DFT results

At the r2SCAN level, AgO$_{6}$RuTe (space group No. 163) (at 600 K) shows a κ-weighted median phonon group velocity for transport along the least conductive direction of 1.2 km s⁻¹ and a median lifetime of heat-carrying phonons along the direction of lowest thermal conductivity of 4.8 ps.

According to r2SCAN, AuP (space group No. 74) (at 600 K) has a v$_{median}$ of heat carriers along the axis of largest κ of 1.8 km s⁻¹ and a τ$_{median}$ of heat carriers along the axis of largest κ of 18 ps.

At the r²SCAN+rVV10 level, 1T-ZrS2 (space group P-3m1) (at 300 K) shows a κ-weighted median phonon group velocity for transport along the least conductive direction of 1.8 km s⁻¹ and a median lifetime of heat-carrying phonons along the direction of lowest thermal conductivity of 62 ps.

According to r²SCAN+rVV10, HfSe$_{6}$Zr$_{2}$ (space group No. 164) (at 600 K) has a κ-weighted median phonon group velocity for transport along the least conductive direction of 1.4 km s⁻¹ and a median lifetime of heat-carrying phonons along the direction of lowest thermal conductivity of 24 ps.

According to r²SCAN+U, LiVO2 (space group C2/m) (at 600 K) has a v$_{median}$ of heat carriers along the axis of largest κ of 3.2 km s⁻¹ and a τ$_{median}$ of heat carriers along the axis of largest κ of 0.92 ps.

At the r²SCAN+rVV10 level, SSeTeZr (space group No. 11) (at 600 K) shows a v$_{median}$ of heat carriers along the axis of largest κ of 1.9 km s⁻¹ and a τ$_{median}$ of heat carriers along the axis of largest κ of 7.4 ps.

At the r²SCAN+rVV10 level, BrCuSe$_{2}$ (space group No. 14) (at 300 K) shows a κ-weighted median phonon group velocity for transport along the least conductive direction of 0.83 km s⁻¹ and a median lifetime of heat-carrying phonons along the direction of lowest thermal conductivity of 19 ps.

According to r2SCAN, Li$_{2}$O$_{6}$PV (space group No. 33) (at 300 K) has a v$_{median}$ of heat-carrying phonons of 3.2 km s⁻¹.